Calculated properties

Crystal & Space group & Case & Theory & Result \\
\hline
Co2Si-type Fe$_{2}$P & - & neutral phosphorus vacancy defect (Vac$_{P}$), P-rich limit & r2SCAN & formation energy before relaxation 3.41 eV; change in net magnetic moment 5.6 μB \\
urea (CH4N2O) & P-421m & - & rVV10 & harmonic mean of the directional hole effective masses 4.758 m₀ \\
trigonal Rh$_{3}$Cu$_{2}$Sb & P$\bar{3}$m1 & - & r2SCAN & ε$_{1}$ at 633 nm -0.39; imaginary part of the relative permittivity at 633 nm 21 \\
orthorhombic Y$_{2}$Ni$_{4}$Al$_{3}$ & Cmce & - & r2SCAN & plasma frequency 3.27 eV; root-mean-square Fermi velocity 3.43 ×10⁵ m/s; ρλ 16.6 ×10⁻¹⁶ Ω m²; minimum plasma frequency 2.94 eV; largest principal value of ω$_{p}$ 3.65 eV; best-axis ρλ 14.0 ×10⁻¹⁶ Ω m² \\